DFT results

formula & symmetry & system & functional & result \\
\hline
MnSO4 & Pnma & - & r²SCAN+U & electron density-of-states effective mass 0.59 m_0; conduction-band effective DOS at 300 K 1.1e+19 per cm³; gap to the next-higher conduction band in the same spin channel 0.33 eV; valence-band hole effective mass 3.8 m_0; hole density-of-states effective mass 3.6 m_0; VB effective density of states at 300 K 1.7e+20 per cm³ \\
RuI3 & P63/mcm & +3% shear strain between [0001] and [1-100] & PBEsol+DMFT & max. long-lived d moment (PM state) 0.369 μ_B; largest instantaneous d-shell magnetic moment 1.457 μ_B; QP mass enhancement 1.298 \\
Ta$_2$CaN$_4$ & Ama2 & - & DFT-r2SCAN & volume per atom 12.0 A^3/atom \\
MoSr$_3$N$_4$ & Pmn2$_1$ & - & r²SCAN shifted to the HSE06 gap & optical absorption edge at 1 μm⁻¹ (direct transitions only) 3.42 eV; computed offset of the absorption onset above the band gap 0.23 eV; optical absorption edge at 10 μm⁻¹ (direct transitions only) 3.77 eV; direct optical absorption coefficient α at λ = 589 nm 0.00 per μm; limiting efficiency of a 0.5-micrometre-thick solar cell based on the direct absorption spectrum 1.6 % \\